Simulation summary

Te5TlY5 [#8], temperature: 300
functional: r2SCAN
remark: without scattering by electrons; metallic, and in good metals electrons carry most of the heat; the lattice part leaves out scattering by electrons, so may be too high
r2SCAN phonon thermal conductivity κ_ph in the direction of best heat conduction at room temperature: 4.32 W/m·K
isotropic average of the lattice thermal conductivity tensor at room temperature without isotopic disorder (phonon Boltzmann equation, r2SCAN meta-GGA): 3.53 W/m·K
κ_L along a at room temperature (BTE, r2SCAN): 3.32 W/m·K
b-axis lattice thermal conductivity at room temperature from the Boltzmann transport equation with r2SCAN: 4.32 W/m·K
lattice contribution to the c-axis thermal conductivity at room temperature from Boltzmann transport theory at the r2SCAN level: 3.26 W/m·K